N12 gives Ag2ZnHfTe4 (I-4, no. 82) a me* of 0.47 m_e.